{"formula": "scheelite-type BaMoO4", "case": "electrons", "xc": "r2SCAN+SOC", "(S²σ/τ)_max at room temperature [×10¹⁰ W/(m K² s)]": 15, "(S²σ/τ)_max at T = 600 K [×10¹⁰ W/(m K² s)]": 23, "(S²σ/τ)_max at T = 900 K [×10¹⁰ W/(m K² s)]": 23}
{"formula": "Ca2As", "sg": "I4/mmm", "case": "electrons", "xc": "HSE06+SOC", "(S²σ/τ)_max at room temperature [×10¹⁰ W/(m K² s)]": 7.4, "(S²σ/τ)_max at T = 600 K [×10¹⁰ W/(m K² s)]": 15, "(S²σ/τ)_max at T = 900 K [×10¹⁰ W/(m K² s)]": 24}
{"formula": "Sr2MgSbAs", "sg": "Cmc2_1", "case": "holes", "xc": "HSE06+SOC", "(S²σ/τ)_max at room temperature [×10¹⁰ W/(m K² s)]": 5.4, "(S²σ/τ)_max at T = 600 K [×10¹⁰ W/(m K² s)]": 15, "(S²σ/τ)_max at T = 900 K [×10¹⁰ W/(m K² s)]": 24}
{"formula": "Sr6YGa(BO3)6", "sg": "R-3", "case": "holes", "xc": "HSE06+SOC", "remark": "The holes are so heavy that they may hop rather than move in bands, which the calculation assumes", "(S²σ/τ)_max at room temperature [×10¹⁰ W/(m K² s)]": 5.6, "(S²σ/τ)_max at T = 600 K [×10¹⁰ W/(m K² s)]": 6.1, "(S²σ/τ)_max at T = 900 K [×10¹⁰ W/(m K² s)]": 5.7}
{"formula": "Ba4AsPO", "sg": "Cmcm", "case": "holes", "xc": "r2SCAN+SOC", "remark": "The undoped crystal's own electrons and holes change the coefficient by 10 μV/K or more up to 10¹⁸ per cm³ at 900 K, and the second set's often at heavier doping and lower temperature too. Those values hang on the gap, and on giving electrons and holes the same relaxation time. r2SCAN usually makes a gap too narrow. HSE06 gives these bands a gap of 1.19 eV", "(S²σ/τ)_max at room temperature [×10¹⁰ W/(m K² s)]": 12, "(S²σ/τ)_max at T = 600 K [×10¹⁰ W/(m K² s)]": 25}
{"formula": "MoSi2-type OsAl2", "case": "electrons", "xc": "r2SCAN+SOC", "remark": "The undoped crystal's own electrons and holes change the coefficient by 10 μV/K or more up to 10¹⁹ per cm³ at 600 K and up to 10²⁰ at 900 K, and the second set's often at heavier doping and lower temperature too. Those values, of which some even have their sign reversed, hang on the gap, and on giving electrons and holes the same relaxation time. HSE06 gives these bands a gap of 1.05 eV", "(S²σ/τ)_max at room temperature subject to abs(S) ≥ 100 μV/K [×10¹⁰ W/(m K² s)]": 18}
{"formula": "Ba2ZnZrS5", "sg": "Cmc21", "case": "electrons", "xc": "HSE06+SOC", "(S²σ/τ)_max at room temperature [×10¹⁰ W/(m K² s)]": 6.8, "(S²σ/τ)_max at T = 600 K [×10¹⁰ W/(m K² s)]": 14, "(S²σ/τ)_max at T = 900 K [×10¹⁰ W/(m K² s)]": 21}
{"formula": "SrAg2Si2", "sg": "I4/mmm", "case": "electrons", "xc": "r2SCAN+SOC", "remark": "The undoped crystal's own electrons and holes change the coefficient by 10 μV/K or more up to 10²¹ per cm³ at 300 K, up to 10²¹ at 600 K and up to 10²¹ at 900 K, and the second set's often at heavier doping and lower temperature too. Those values, of which some even have their sign reversed, hang on the overlap, and on giving electrons and holes the same relaxation time. r2SCAN can close a real gap", "(S²σ/τ)_max at room temperature [×10¹⁰ W/(m K² s)]": 0.0084, "(S²σ/τ)_max at T = 600 K [×10¹⁰ W/(m K² s)]": 0.00042}